Computed values

r2SCAN with HSE06 band edges run on AgAl2CuS4 (I-42m), S-site N (N_S), defect formation energy minimized over growth conditions (remark: further charges may be stable) finished: formation energy in the 0 charge state with the Fermi level at the valence band maximum = 2.09 eV, formation energy in the -1 charge state with the Fermi level at the valence band maximum = 2.98 eV